{"compound": "ScInS2", "space_group": "R-3m", "method": "optB88-vdW", "elastic constant C13 [GPa]": 30.36, "elastic constant C33 [GPa]": 103.8, "elastic constant C44 [GPa]": 24.65, "ν_VRH": 0.265, "v_L (polycrystal) [km/s]": 4.752, "transverse sound velocity v_t of the polycrystalline aggregate [km/s]": 2.689}
{"compound": "NaLiTlSb", "space_group": "No. 160", "method": "AM05", "remark": "doubtful: it relaxed to a cell whose proportions differ from the given one's by over 8%", "elastic constant C13 [GPa]": 11.14, "elastic constant C33 [GPa]": 12.32, "elastic constant C44 [GPa]": 3.57, "ν_VRH": 0.317, "v_L (polycrystal) [km/s]": 2.130, "transverse sound velocity v_t of the polycrystalline aggregate [km/s]": 1.102}
{"compound": "ordered Mg₀.₇₅Zn₀.₂₅Se", "space_group": "No. 166", "method": "DFT-PBEsol", "elastic constant C13 [GPa]": 39.06, "elastic constant C33 [GPa]": 127.2, "elastic constant C44 [GPa]": 40.31, "ν_VRH": 0.252, "v_L (polycrystal) [km/s]": 5.072, "transverse sound velocity v_t of the polycrystalline aggregate [km/s]": 2.920}
{"compound": "Sc2SbTe", "space_group": "P4/mmm", "method": "DFT-PBEsol", "elastic constant C13 [GPa]": 20.03, "elastic constant C33 [GPa]": 178.7, "elastic constant C44 [GPa]": 24.61, "ν_VRH": 0.268, "v_L (polycrystal) [km/s]": 4.647, "transverse sound velocity v_t of the polycrystalline aggregate [km/s]": 2.614}
{"compound": "Fe₃PbTe₂", "space_group": "No. 194", "method": "rVV10", "elastic constant C13 [GPa]": 11.51, "elastic constant C33 [GPa]": 49.81, "elastic constant C44 [GPa]": 13.83, "largest single-site spin moment (m_max) [μ_B]": 2.680, "ν_VRH": 0.325}
{"compound": "Al5P2As3", "space_group": "I-4m2", "method": "DFT-PBEsol", "elastic constant C13 [GPa]": 59.05, "elastic constant C33 [GPa]": 114.4, "elastic constant C44 [GPa]": 54.17, "ν_VRH": 0.272, "H_V (empirical estimate) [GPa]": 6.318, "v_L (polycrystal) [km/s]": 6.469}
{"compound": "Cs₂Ca₂SbBi", "space_group": "No. 99", "method": "HISS+SOC", "elastic constant C13 [GPa]": 11.39, "elastic constant C33 [GPa]": 26.24, "elastic constant C44 [GPa]": 5.95, "ν_VRH": 0.269, "v_L (polycrystal) [km/s]": 2.669, "transverse sound velocity v_t of the polycrystalline aggregate [km/s]": 1.501}
{"compound": "Ga₂Al₄AsP₅", "space_group": "No. 156", "method": "DFT-PBEsol", "elastic constant C13 [GPa]": 43.00, "elastic constant C33 [GPa]": 166.2, "elastic constant C44 [GPa]": 40.81, "ν_VRH": 0.264, "H_V (empirical estimate) [GPa]": 7.056, "v_L (polycrystal) [km/s]": 6.769}
{"compound": "CuAlTe₂", "space_group": "No. 84", "method": "DFT-r2SCAN", "elastic constant C13 [GPa]": 2.98, "elastic constant C33 [GPa]": 30.53, "elastic constant C44 [GPa]": 2.47, "ν_VRH": 0.281}
{"compound": "Sc₂InYN₄", "space_group": "No. 166", "method": "DFT-PBEsol", "elastic constant C13 [GPa]": 98.56, "elastic constant C33 [GPa]": 368.7, "elastic constant C44 [GPa]": 105.3, "ν_VRH": 0.241, "v_L (polycrystal) [km/s]": 7.718, "transverse sound velocity v_t of the polycrystalline aggregate [km/s]": 4.510}
{"compound": "La₂AlCd", "space_group": "No. 123", "method": "HISS", "elastic constant C13 [GPa]": 42.15, "elastic constant C33 [GPa]": 73.04, "elastic constant C44 [GPa]": 45.92, "ν_VRH": 0.254, "v_L (polycrystal) [km/s]": 3.880, "transverse sound velocity v_t of the polycrystalline aggregate [km/s]": 2.229}
{"compound": "MnSiAl", "space_group": "No. 131", "method": "DFT-PBEsol", "elastic constant C13 [GPa]": 79.88, "elastic constant C33 [GPa]": 390.9, "elastic constant C44 [GPa]": 76.35, "largest single-site spin moment (m_max) [μ_B]": 1.016, "ν_VRH": 0.256, "v_L (polycrystal) [km/s]": 7.774}
{"compound": "Al₂CS", "space_group": "No. 115", "method": "DFT-r2SCAN", "elastic constant C13 [GPa]": 83.13, "elastic constant C33 [GPa]": 201.3, "elastic constant C44 [GPa]": 92.36, "ν_VRH": 0.246, "v_L (polycrystal) [km/s]": 9.118, "transverse sound velocity v_t of the polycrystalline aggregate [km/s]": 5.289}
{"compound": "Sr₂NiO₃F", "space_group": "No. 129", "method": "DFT-PBEsol", "elastic constant C13 [GPa]": 72.63, "elastic constant C33 [GPa]": 177.3, "elastic constant C44 [GPa]": 43.05, "largest single-site spin moment (m_max) [μ_B]": 0.643, "ν_VRH": 0.296, "v_L (polycrystal) [km/s]": 5.817}
{"compound": "AuAg", "space_group": "I41/amd", "system": "started as Fddd", "method": "DFT-PBEsol", "elastic constant C13 [GPa]": 136.0, "elastic constant C33 [GPa]": 170.2, "elastic constant C44 [GPa]": 53.27, "ΔE (vs. I41/amd phase) [meV/atom]": 0.000, "ν_VRH": 0.392, "v_L (polycrystal) [km/s]": 3.562}
{"compound": "Ta₂CrAg", "space_group": "No. 123", "method": "DFT-r2SCAN", "elastic constant C13 [GPa]": 164.2, "elastic constant C33 [GPa]": 198.1, "elastic constant C44 [GPa]": 55.82, "ν_VRH": 0.392, "v_L (polycrystal) [km/s]": 4.291, "transverse sound velocity v_t of the polycrystalline aggregate [km/s]": 1.810}
{"compound": "Sr₂Ag₂MgO₂Se₂", "space_group": "No. 139", "method": "DFT-PBEsol", "elastic constant C13 [GPa]": 43.58, "elastic constant C33 [GPa]": 95.76, "elastic constant C44 [GPa]": 38.76, "ν_VRH": 0.257, "v_L (polycrystal) [km/s]": 4.596, "transverse sound velocity v_t of the polycrystalline aggregate [km/s]": 2.629}
{"compound": "Sr₃Bi₂Se₄Te₂", "space_group": "No. 166", "method": "rVV10", "elastic constant C13 [GPa]": 26.06, "elastic constant C33 [GPa]": 51.64, "elastic constant C44 [GPa]": 27.50, "ν_VRH": 0.253}
{"compound": "BaNi₂Sn₂O₇", "space_group": "No. 139", "method": "DFT-PBEsol", "remark": "not the ground state", "elastic constant C13 [GPa]": 90.90, "elastic constant C33 [GPa]": 256.3, "elastic constant C44 [GPa]": 66.33, "largest single-site spin moment (m_max) [μ_B]": 1.505, "ν_VRH": 0.287, "v_L (polycrystal) [km/s]": 6.114}